Simulation summary

Li3EuBi2S6 in C2/m by DFT (r2SCAN) (remark: without LO-TO splitting) => highest zone-center phonon frequency 273 cm⁻¹
Rb3GdI4Br2 in C2, No. 5 by r²SCAN+rVV10 (remark: without LO-TO splitting) => highest zone-center phonon frequency 149 cm⁻¹